Simulation summary

1. monoclinic yttrium niobate (22-1)/gallium selenide (0001) [P63/mmc] interface: r²SCAN+rVV10 with HSE06 band edges valence offset (film less substrate) -2.60 eV, conduction offset (film less substrate) 0.785 eV